Calculations on indium tin antimonide (InSn₃Sb) in C2/m with HSE06 with spin-orbit coupling yield a signed inversion gap at the HSE06 level (positive if normal, negative if inverted) of -0.41 eV.